Calculated properties

Cs3MgH5 in P4/mmm | r2SCAN | volume of the conventional unit cell (9 atoms): 201.2 Å³
monoclinic Sc3AlSe4Te2 in C2 | r2SCAN | volume of the conventional unit cell (Z = 2): 528.0 Å³
NbSTe in R3m | optB88-vdW | unit cell volume (hexagonal axes): 215.2 Å³ | number of atoms in the cell: 9
C15 HfFe2 | r2SCAN | volume of the conventional unit cell: 347.5 Å³ | number of formula units Z: 8
monoclinic LiSbSeS in Cc | r2SCAN | volume of the conventional unit cell: 373.8 Å³ | number of atoms in the cell: 16 | volume per atom: 23.36 Å³
tetragonal Ca2TiO4 in I4/mmm | HSE06 | unit cell volume: 173.2 Å³ | number of formula units Z: 2 | volume per atom: 12.37 Å³
L12 MnNi3 in Pm-3m | PBEsol | cell volume V (4 atoms): 43.20 Å³ | volume per atom: 10.80 Å³
tetragonal Al2Se5 in I4/m | PET-MAD-S 1.6 (machine-learned potential) | cell volume: 354.2 Å³ | number of formula units Z: 2
orthorhombic Ge2AlTaO6 in Pmm2 | PBEsol | volume of the unit cell: 117.0 Å³ | number of atoms in the cell: 10
CsGa(NH2)F3 in P212121 | HSE06 | volume of the conventional unit cell (32 atoms): 537.6 Å³
NbPtSn in F-43m | PBE | cell volume (Z = 4): 251.0 Å³ | volume per atom: 20.92 Å³
cubic ScHfIr2 in Fm-3m | HSE06 | unit cell volume (Z = 4): 272.7 Å³
bromargyrite (silver bromide) | HSE06 | unit cell volume (Z = 4): 198.8 Å³ | volume per atom: 24.85 Å³
monoclinic SnSi2Ge in Cm | vdW-DF3-opt2 | volume of the unit cell (16 atoms): 387.3 Å³
rhombohedral CoPtBr6 in R-3 | PBEsol | cell volume V (hexagonal axes, 24 atoms): 567.0 Å³
tetragonal InGeTe2 in P4/mmm | mBEEF | cell volume: 110.6 Å³ | number of formula units Z: 1
monoclinic Ba4Hg2AsP3 in Cm | MACE-MPA-0 (machine-learned potential) | conventional cell volume (20 atoms): 636.0 Å³ | volume per atom: 31.80 Å³
RuB in P-6m2 | PET-OMAD-S (machine-learned potential) | cell volume V (Z = 1): 19.80 Å³ | volume per atom: 9.901 Å³
orthorhombic KNi2AlO6 in Cmcm | r2SCAN+U | volume of the unit cell (Z = 4): 515.6 Å³ | volume per atom: 12.89 Å³
monoclinic ReMoS2Se2 in C2/m | PBE+D3(BJ) | unit-cell volume (24 atoms): 433.7 Å³
vanadium dioxide(R) | LDA (remark: doubtful) | conventional cell volume: 56.28 Å³ | number of formula units Z: 2 | volume per atom: 9.379 Å³
HfOsCoGa in F-43m | PBEsol | cell volume (16 atoms): 228.9 Å³
beta-thorium diarsenide | r2SCAN | unit-cell volume: 145.3 Å³ | number of atoms in the cell: 6 | volume per atom: 24.21 Å³
rhombohedral Ba2SeTe in R-3m | r2SCAN | unit cell volume (hexagonal axes, 12 atoms): 482.7 Å³
tetragonal WMo2Al in P4_2/mmc | r2SCAN | volume of the conventional unit cell: 121.7 Å³ | number of formula units Z: 2
HfZrO4 (HZO) in P-4m2 | PBEsol | unit cell volume (6 atoms): 65.80 Å³ | volume per atom: 10.97 Å³
cubic Cu3PSe4 (copper selenophosphate) in P-43m | r2SCAN | cell volume: 164.2 Å³ | number of atoms in the cell: 8
orthorhombic Ti3SnO8 in Cmmm | PBE0 | unit cell volume: 257.3 Å³ | number of atoms in the cell: 24
tetragonal WSiC2 in P-4m2 | SevenNet-0 (machine-learned potential) | unit cell volume: 46.08 Å³ | number of atoms in the cell: 4
TiNbN2 in P4/mmm | PBE | unit-cell volume (Z = 1): 41.28 Å³
L10 AuCu in P4/mmm | PBEsol+D3(BJ) | unit cell volume (Z = 1): 27.37 Å³
tetragonal Ag3PTe4 in I-42m | r2SCAN | cell volume V: 488.7 Å³ | number of atoms in the cell: 16